First-principles data

- hexagonal Ca2Co2Br (P63/mmc), (0001) face: DFT-r2SCAN surface energy per unit area 0.38 J/m^2